DFT results

Crystal, Space group, Functional, Remark, Result
Na2Re3S6, C2/c, r²SCAN, -, C11 74.8 GPa; C12 22.7 GPa; C13 12.5 GPa; C22 72.2 GPa; C23 36.1 GPa; C33 75.3 GPa
LaYCo2, Amm2, r²SCAN, -, C44 27.3 GPa; C55 24.2 GPa; C66 26.6 GPa
Ba5Cr5O14, C2/m, r2SCAN+U, -, C46 -1.4 GPa
La7Os4C9, C2/m, r²SCAN, -, C11 198 GPa; C12 60.1 GPa; C13 72.5 GPa; C22 215 GPa; C23 49.7 GPa; C33 204 GPa
HfPdZn11, C2/m, r²SCAN, -, C11 168 GPa; C12 85.2 GPa; C13 82.1 GPa; C22 173 GPa; C23 87.5 GPa; C33 180 GPa
HfNb2Mo3, P4/mmm, r²SCAN, -, C11 315 GPa; C12 150 GPa; C13 139 GPa; C33 301 GPa; C44 35.0 GPa; C66 36.5 GPa
Ta3Nb3Ir2, Pmm2, r²SCAN, -, C11 482 GPa; C12 127 GPa; C13 132 GPa; C22 491 GPa; C23 122 GPa; C33 486 GPa
Ag2PdRuF8, P-1, r²SCAN, -, C45 -8.1 GPa; C46 -0.4 GPa; C56 -4.5 GPa
Ba2Sr2Pt, C2/m, r2SCAN+rVV10, -, C46 -1.7 GPa
Rh4AsP, P4/mmm, r²SCAN, -, C11 333 GPa; C12 224 GPa; C13 124 GPa; C33 427 GPa; C44 51.1 GPa; C66 160 GPa
Zr4TaRu5, P4/mmm, r²SCAN, -, C11 339 GPa; C12 145 GPa; C13 133 GPa; C33 343 GPa; C44 71.8 GPa; C66 71.0 GPa
Pd4AgBi, C2/m, r²SCAN, -, C46 0.0 GPa
La5Gd3O12, P1, r²SCAN, -, C11 195 GPa; C12 90.7 GPa; C13 92.0 GPa; C22 193 GPa; C23 96.9 GPa; C33 196 GPa
C34H18O20Sr5, P-1, r2SCAN+rVV10, -, C45 2.7 GPa; C46 -0.4 GPa; C56 1.3 GPa
Tb2SnS5, Pbam, r²SCAN, -, C44 57.9 GPa; C55 43.9 GPa; C66 44.5 GPa
K2NaInBi2, Ibam, r2SCAN+rVV10, -, C44 7.1 GPa; C55 16.1 GPa; C66 9.0 GPa
Sc4HfZr3N8, R-3m, r²SCAN, -, C11 474 GPa; C12 116 GPa; C13 127 GPa; C33 457 GPa; C44 180 GPa; C14 -9.0 GPa
AgVAsO6, C2/c, r²SCAN, -, C46 -2.9 GPa
La3MnGaS7, P63, r2SCAN and HSE06, -, C11 109 GPa; C12 37.2 GPa; C13 47.2 GPa; C33 68.1 GPa; C44 36.0 GPa
Sc5Zr3, Pmn21, r²SCAN, -, C44 36.1 GPa; C55 34.3 GPa; C66 36.0 GPa
Y6PtSn2, P-62m, r²SCAN, -, C11 99.8 GPa; C12 48.5 GPa; C13 55.1 GPa; C33 82.2 GPa; C44 44.8 GPa
ZnWF6, R-3, r2SCAN+U, elastically unstable, C11 11.8 GPa; C12 27.8 GPa; C13 27.8 GPa; C33 88.9 GPa; C44 31.6 GPa; C14 -11.0 GPa
BaSnS2, P21/c, r2SCAN+rVV10, -, C46 -3.3 GPa
SnSbTe3, P21/m, r2SCAN+rVV10, -, C11 57.0 GPa; C12 28.5 GPa; C13 23.2 GPa; C22 56.2 GPa; C23 25.3 GPa; C33 42.8 GPa